Computed values

formula & symmetry & theory & DOS(E$_F$) [per eV per atom] \\
\hline
La$_6$Ru$_3$Ag & P2$_1$/m, monoclinic & r²SCAN & 0.66 \\
Sc$_4$Pt$_2$AgGa & R-3m, rhombohedral & r²SCAN & 0.56 \\
Sc3Pd4Ga2 & C2/m & r²SCAN & 0.46 \\
Ba$_3$Si$_2$N$_4$ & Imma, orthorhombic & r²SCAN & 0.25 \\
ZrPd$_5$Ge & P4/mmm, tetragonal & r²SCAN & 0.25 \\
Ba6Rh2PtAu & R3 & r²SCAN & 0.68 \\
Mn$_2$AlB$_2$ & P4/mbm, tetragonal & r²SCAN & 0.15 \\
LaPtH$_5$ & C2/c, monoclinic & r²SCAN & 0.083 \\
SrScPd & P4/nmm, tetragonal & r²SCAN & 0.91 \\
PdPt$_3$Al$_4$ & R3, rhombohedral & r²SCAN & 0.17 \\
YZnAl$_4$ & Cmcm, orthorhombic & r²SCAN & 0.37 \\
Sc2Zn2Ga3 & Cmcm & r²SCAN & 0.31 \\